First-principles data

When SrNb2S4 (Imm2) is calculated with r2SCAN, the conventional cell volume is 295.3 Å³ and the number of formula units Z is 2. When ZnHfO3 (R3c) is calculated with PBEsol, the unit cell volume (hexagonal axes) is 342.5 Å³ and the number of formula units Z is 6.